Computed values

K4Zn7Sn6Sb10 (potassium zinc tin antimonide) [R3c, no. 161]; HSE06; calculated Eg^dir: 0.96 eV; calculated E_gap with SO coupling: 0.50 eV; D_calc: 5.07 g/cm3; E_compound − E_competing phases: 31 meV per atom